First-principles data

Sc₂SCl₂ (P-3m1, #164); r²SCAN+rVV10; reflectivity difference ΔR between polarisations at λ = 633 nm 0 points
LiZr₃N₄ (Pm-3m, #221); r²SCAN; reflectivity difference ΔR between polarisations at λ = 633 nm 0 points; imaginary part of the interband dielectric function averaged over 800–2500 nm 0.1; average 700–1350 nm optical absorption per particle volume for a small spherical nanoparticle in water 28.1 μm² per μm³; average 400–700 nm optical absorption per particle volume for a small spherical nanoparticle in water 5.9 μm² per μm³
Ti₄O₃N (Pm-3m, #221); r²SCAN; reflectivity difference ΔR between polarisations at λ = 633 nm 0 points; imaginary part of the interband dielectric function averaged over 800–2500 nm 32.7; average 700–1350 nm optical absorption per particle volume for a small spherical nanoparticle in water 2.5 μm² per μm³; average 400–700 nm optical absorption per particle volume for a small spherical nanoparticle in water 27.8 μm² per μm³
Zr₇N₈ (C2/m, #12); r²SCAN+rVV10; reflectivity difference ΔR between polarisations at λ = 633 nm 8 points; imaginary part of the interband dielectric function averaged over 800–2500 nm 18.0; average 700–1350 nm optical absorption per particle volume for a small spherical nanoparticle in water 8.2 μm² per μm³; average 400–700 nm optical absorption per particle volume for a small spherical nanoparticle in water 31.0 μm² per μm³